1. ZrCoGe2 (Pbam): r2SCAN net magnetic moment 0.00 μB per formula unit
2. Fe1 Ni1 (P4/nmm): PBEsol net magnetic moment 2.98 μB per formula unit